First-principles data

Ni₂SrSb₂ in I4/mmm by r2SCAN -> magnetic moment 0.00 μB/formula unit
CuScHf3Ge4Se12 in R3m by r2SCAN+D4 -> magnetic moment 0.00 μB/formula unit
Be₂LiNaN₂ in P2/c by r2SCAN+rVV10 -> magnetic moment 0.00 μB/formula unit
Ta₄CuNa₃O₁₂ in R3 by r2SCAN -> magnetic moment 0.00 μB/formula unit